Q: What does r²SCAN+U give for a (110) slab of Ca2Mn3O8 [C2/m, #12] (O-terminated, with O and Ca beneath)?
A: The E_surf is 1.20 J/m2.

Q: What does r²SCAN give for a (110) slab of TiPdPb [Fmm2, #42]?
A: The E_surf is 1.42 J/m2.

Task: estimate the r²SCAN result for the (101) surface of CoNiPt2 [P4/mmm].
Answer: E_surf 2.00 J/m2

Task: estimate the r²SCAN result for a (221) slab of AuCu3-type ScGa3.
Answer: E_surf 1.04 J/m2

Task: estimate the r²SCAN result for the (10-11) surface of 3R-CaSi2 [R-3m] (ending in Si over Ca).
Answer: E_surf 1.03 J/m2

Task: estimate the r²SCAN result for a (100) slab of monoclinic Cr3Te4.
Answer: E_surf 0.25 J/m2

Task: estimate the r²SCAN+U result for a (331) slab of spinel MnGa2O4 (remark: may be polar).
Answer: E_surf 1.60 J/m2

Task: estimate the r²SCAN result for the (010) surface of Y3GaO [Cmcm] (ending in half a plane of O over Y).
Answer: E_surf 1.04 J/m2

Q: What does r²SCAN+rVV10 give for the (010) surface of InGa2N3 [Cm]?
A: The E_surf is 1.78 J/m2.

Q: What does GGA-PBEsol give for a (100) slab of VRu4Ge3 [I4/mmm, #139] (8.4 Å slab)?
A: The E_surf is 1.55 J/m2.

Task: estimate the r²SCAN+rVV10 result for a (010) slab of C2F6 [C2/m, #12].
Answer: E_surf 0.09 J/m2

Task: estimate the r²SCAN result for a (101) slab of ZrCuSiAs-type LaMnAsO (La-terminated, with MnO beneath).
Answer: E_surf 1.01 J/m2

Q: What does r²SCAN give for the (11-22) surface of C14 VBe2 [P63/mmc]?
A: The E_surf is 2.90 J/m2.

Q: What does r²SCAN+rVV10 give for a (130) slab of Ga(NO2)(NO3)4 [I-4, #82] (remark: perhaps lowered by a distortion)?
A: The E_surf is 0.26 J/m2.

Task: estimate the r²SCAN result for the (01-15) surface of Ba3ZnO4 [R-3c] (remark: perhaps lowered by a distortion).
Answer: E_surf 0.70 J/m2

Task: estimate the r²SCAN result for the (103) surface of Sr2Mn2BiSbH2 [P4mm] (remark: may be polar).
Answer: E_surf 0.71 J/m2